First-principles data

intermetallic YPdPtAg (Pmmm, orthorhombic) by r2SCAN meta-GGA => density of states at the Fermi level with spin-orbit coupling 0.17 per eV per atom